DFT results

Q: What does PBE0 give for W on the In site next to C on the O site in bixbyite indium sesquioxide (remark: the host may rearrange around C_O–W_In(+8); C_O–W_In(+8) may not be converged; C_O–W_In(+7) has rearranged away from the named sites; the host may rearrange around C_O–W_In(+7); C_O–W_In(+7) may not be converged; a level of C_O–W_In may be missing)?
A: The transition level above valence band (+8/+7) is 0.67 eV.

Task: estimate the r²SCAN result for LaSr$_{4}$Ba (Amm2).
Answer: volume 53.4 Å³/atom

Task: estimate the r2SCAN+rVV10 result for In3Sc2ErSe6 (C2/m, No. 12).
Answer: hole mass (normal to the ab plane) 0.11 m_e, hole mass (along a) 0.41 m_e and hole mass (along b) 0.42 m_e

Task: estimate the r²SCAN result for a PdIn/GaP(110) Schottky junction.
Answer: interface energy 0.905 J/m²

Q: What does r²SCAN give for Ga$_{3}$IrY$_{2}$ (P6$_{3}$/mmc)?
A: The magnetic moment is 0.05 μB/atom.

Task: estimate the HSE06 result for CsPt2Se3 (R-3m).
Answer: calculated smallest direct gap 1.778 eV

Task: estimate the r²SCAN result for NbMo8 (I4/mmm).
Answer: interband ε2 (0.5 eV) 44, interband ε2 (0.75 eV) 25, interband ε2 (1 eV) 25, interband ε2 (1.25 eV) 25, interband ε2 (1.5 eV) 31 and interband ε2 (2 eV) 29

Task: estimate the r2SCAN+rVV10 result for Fm-3m ScSe(100) on P4/nmm ThOS(001).
Answer: shortest distance across 2.54 Å and interface dipole -1.65 eV